First-principles data

Task: estimate the DFT (r2SCAN) result for SmMn4Co8 (space group I4/mmm, No. 139).
Answer: states at the Fermi level per eV per atom of its element (Sm 5d) 0.23, states at the Fermi level per eV per atom of its element (Mn 3d) 0.41 and states at the Fermi level per eV per atom of its element (Co 3d) 0.52